Computed values

Calculations on calcite-type VBO3 with r2SCAN+U yield a mean Bader basin volume (V) of 7.9 Å³, a mean Bader basin volume (B) of 1.4 Å³ and a mean Bader basin volume (O) of 11.9 Å³.
With r²SCAN, we obtain for SrCaCu2As2 [P-3m1] an electron effective mass of 0.87 m_e.
Calculations on Hf8C5 [R-3m] with r²SCAN yield an interband ε2 (0.5 eV) of 59, an interband ε2 (0.75 eV) of 35, an interband ε2 (1 eV) of 22, an interband ε2 (1.25 eV) of 22, an interband ε2 (1.5 eV) of 17 and an interband ε2 (2 eV) of 14.
Calculations on Zn3Al2S6 [R3] with r²SCAN yield a largest Pockels coefficient of 1.17 pm/V, a largest n3r of 12.8 pm/V and a largest n3r over the permittivity along the field of 1.65 pm/V.
With r2SCAN+rVV10, we obtain for BaGe2As2 [P42mc] a hole mass (in the ab plane) of 0.30 m_e and a hole mass (along c) of 0.31 m_e.
Calculations on TiPt8 [I4/mmm] with r²SCAN yield a plasma energy of 6.0 eV, a root mean square Fermi speed of 0.46 ×10⁶ m/s, a states of both spins at Fermi level of 0.96 per eV per atom, an electron phonon coupling lambda of 0.36, a transport electron phonon coupling of 0.38 and a phonon energy below which half of the transport coupling lies of 13 meV.
Calculations on CsCa2TaO5 [Immm] with HSE06 yield a lowest optical phonon at the zone centre (negative if imaginary) of 86.71 cm⁻¹.
Calculations on TlNbOBr4 [C2] with r2SCAN+rVV10 and r2SCAN yield an elastic constant (C46) of -2.0 GPa.